Ga₂InTe₃ (C2/m, #12), missing gallium atom (V_Ga), 4i Wyckoff site with reduced coordinates (0.24, 0, 0.29) by r2SCAN+rVV10 with HSE06 band edges (remark: further charges may be stable) => number of unpaired spins in charge state -1 0.00, number of unpaired spins in charge state -2 1, number of unpaired spins in charge state -3 0.00
Ta₄Na₂O₁₁ (R3̄c, #167), magnesium replacing sodium (Mg_Na) by r2SCAN with HSE06 band edges (remark: further charges may be stable) => number of unpaired spins in charge state +1 0.00, number of unpaired spins in charge state 0 1
orthorhombic GaScSr₂O₅, nickel replacing scandium (Ni_Sc) by r2SCAN with HSE06 band edges => number of unpaired spins in charge state +1 0.00, number of unpaired spins in charge state 0 1, number of unpaired spins in charge state -1 2
Sr2ZnWO6 (P21/c), F on O's site, site 4e at 0.31 0.24 0.03 by r2SCAN with HSE06 band edges (remark: further charges may be stable; The perfect crystal gains by a distortion that a defect or a carrier set off in another calculation, so it is probably unstable at 0 K, and these numbers are for the undistorted form) => number of unpaired spins in charge state +1 0.00, number of unpaired spins in charge state 0 1
barium copper sulfur fluoride (BaCuSF) (P4/nmm, #129), missing fluorine atom (V_F) by r2SCAN with HSE06 band edges => number of unpaired spins in charge state +1 0.00, number of unpaired spins in charge state 0 1
Sc₂Se₃O₁₀ (P2₁/c, #14), chlorine replacing oxygen (Cl_O), 4e (0.23, 0.53, 0.48) by r2SCAN with HSE06 band edges => number of unpaired spins in charge state +1 0.00, number of unpaired spins in charge state 0 1, number of unpaired spins in charge state -1 0.00
CdGaAsS (R3m), As on S's site by r2SCAN with HSE06 band edges (remark: further charges may be stable) => number of unpaired spins in charge state 0 1, number of unpaired spins in charge state -1 0.00
anti-bixbyite magnesium phosphide, silicon replacing phosphorus (Si_P), Wyck. 8a, frac. coords. 0 0 0 by r2SCAN with HSE06 band edges => number of unpaired spins in charge state +3 0.00, number of unpaired spins in charge state +1 2, number of unpaired spins in charge state 0 1, number of unpaired spins in charge state -1 0.00
SmSeO₃Cl (Pnma, #62), sulfur replacing chlorine (S_Cl) by r2SCAN with HSE06 band edges => number of unpaired spins in charge state +3 0.00, number of unpaired spins in charge state +2 1, number of unpaired spins in charge state +1 0.00, number of unpaired spins in charge state 0 1, number of unpaired spins in charge state -1 0.00
MgB₂C₂ (Cmce, #64), beryllium replacing boron (Be_B), crystallographic site 8f, atomic coordinates (0, 0.09, 0.22) by r2SCAN with HSE06 band edges (remark: further charges may be stable) => number of unpaired spins in charge state 0 1, number of unpaired spins in charge state -1 0.00
ferroelectric LiNbO3 (R3c), In on Li's site by r2SCAN with HSE06 band edges (remark: further charges may be stable) => number of unpaired spins in charge state +2 0.00, number of unpaired spins in charge state +1 1
Mg2CdSe3 (Cc), interstitial Se by r2SCAN+rVV10 with HSE06 band edges => number of unpaired spins in charge state +2 0.00, number of unpaired spins in charge state +1 1, number of unpaired spins in charge state 0 0.00, number of unpaired spins in charge state -1 1